According to AMSET (on r2SCAN's bands), ZnGeSe<sub>3</sub> [C222<sub>1</sub>, orthorhombic] (wavelength: 470, thickness: 500, diameter: 20, bias: 1.2, gap: HSE06, bands: semilocal) has a μ<sub>e</sub> in the photodiode of 65.3 cm² V⁻¹ s⁻¹ and a mobility μ<sub>p</sub> of holes in the photodiode material of 30.9 cm² V⁻¹ s⁻¹.
According to AMSET (on r2SCAN's bands), Lu<sub>4</sub>In<sub>2</sub>O<sub>9</sub> [P-3c1, trigonal] (wavelength: 213, thickness: 1200, diameter: 40, bias: 3, gap: HSE06, bands: semilocal) has a μ<sub>e</sub> in the photodiode of 164.4 cm² V⁻¹ s⁻¹ and a mobility μ<sub>p</sub> of holes in the photodiode material of 4.3 cm² V⁻¹ s⁻¹.
At the AMSET (on r2SCAN's bands) level, Y<sub>3</sub>O<sub>2</sub>NS [P6<sub>3</sub>mc, hexagonal] (wavelength: 266, thickness: 1000, diameter: 30, bias: 2, gap: HSE06, bands: semilocal) shows a μ<sub>e</sub> in the photodiode of 17.7 cm² V⁻¹ s⁻¹ and a mobility μ<sub>p</sub> of holes in the photodiode material of 6.6 cm² V⁻¹ s⁻¹.
At the AMSET (on r2SCAN's bands) level, Th<sub>5</sub>SnO<sub>12</sub> [Pca2<sub>1</sub>, orthorhombic] (wavelength: 248, thickness: 2000, diameter: 80, bias: 5, gap: HSE06, bands: semilocal) shows a μ<sub>e</sub> in the photodiode of 66.9 cm² V⁻¹ s⁻¹ and a mobility μ<sub>p</sub> of holes in the photodiode material of 6.8 cm² V⁻¹ s⁻¹.